DFT results

Compound, Symmetry, Functional, Result
zinc-blende GaP, F-43m, PBE+D3(BJ), unit-cell volume 165.3 Å³; number of atoms in the cell 8; volume per atom 20.66 Å³
S5 Sn3, Cc, r2SCAN+rVV10, volume of the conventional unit cell 881.0 Å³; number of formula units Z 4
H1 Pb1 Ti3, Pm-3m, PBEsol, volume of the unit cell 72.20 Å³; number of atoms in the cell 5
Cu1 In1, P63/mmc, r2SCAN+D3(BJ), unit cell volume 72.84 Å³; number of formula units Z 2; volume per atom 18.21 Å³
Ca5(PO4)3F, P63/m, B3LYP, unit cell volume (42 atoms) 538.9 Å³
D022 NbAl3, I4/mmm, LDA, unit cell volume 122.5 Å³; number of atoms in the cell 8
Ba1 S3, P-421m, r2SCAN, unit cell volume (8 atoms) 201.5 Å³
KCa3Pd8, R3m, r2SCAN, "unit cell volume (hexagonal axes, Z = 3) 684.4 Å³; volume per atom 19.01 Å³"